DFT results

r2SCANh gives Cu2S (cuprous sulfide) (P4_32_12, #96) a net magnetic moment of 0.00 μB/formula unit.
DFT (PBE) gives Co2GeSi (Pmn2_1, #31) (remark: another spin order may be lower) a net magnetic moment of 0.65 μB/formula unit.